Simulation summary

Crystal	Space group	Theory	Remark	Total magnetic moment per formula unit [μB]
ZnPS3	I41	r2SCAN	-	0.00
CuAlSn2As4	I-4	HSE06	-	0.00
Li2Pd2Sn	R3m	r2SCAN	-	0.00
Cs2AgEuCl6	Fm-3m	r2SCAN	-	6.0
NiGaMoO4	Imma	r²SCAN+U	-	0.00
Hg2Cd	P6/mmm	r2SCAN	-	0.00
RbAu3	P6/mmm	r2SCAN	-	0.00
Sr5CoP4	P-1	r2SCAN	the magnetic order is undecided	0.78
MoMnRhGe	F-43m	r2SCAN	-	2.10
InAlF6	R-3	r2SCAN	-	0.00
KLi2AlH6	I4/mmm	r2SCAN	-	0.00
LaNi2Si2	I4/mmm	r2SCAN	-	0.00
Mg3Pd	Fm-3m	r2SCAN	-	0.00
SrTcO3	Pm-3m	r2SCAN	-	0.00
CrMn5C2	Pmn2_1	PBE	-	0.00
Mg2ZnO3	P-3m1	r²SCAN+rVV10	-	0.00
magnesium fluorozirconate	P312	r2SCAN	-	0.00
SrCaAg2Bi2	P3m1	HSE06+D3	-	0.00
RaRhCuH6	I4/mcm	r2SCAN	-	0.00
Co2Cu3	R-3m	HSE12s	other calculations of this phase find no net moment	3.78
FeSbS4	P-6m2	PBE+D3(BJ)	another spin order may be lower	1.66
YAlCrS4	I-4	r²SCAN+rVV10	-	0.00
In2TiFCl4	P4/mmm	r2SCAN	another spin order may be lower	1.00
YCo6	I4/mmm	r2SCAN	-	9.83
A15 V3Sn	-	B3LYP	in its own antiferromagnetic order	0.00
Al2O2BrCl	Pm	r²SCAN+rVV10	-	0.00
In2Se2S	I41md	r2SCAN	-	0.00
Gd3Pd2SiAs2	Cmcm	PBE+U	another spin order may be lower	21.50
dimagnesium iron hexahydride	Fm-3m	PBE	-	0.00
C2H6BPO3	P3	r²SCAN+rVV10	-	0.00
Ti15C8	Cm	r2SCAN	the magnetic order is undecided	0.00
Rb5ZnGeBr3	Cmcm	r2SCAN	-	0.00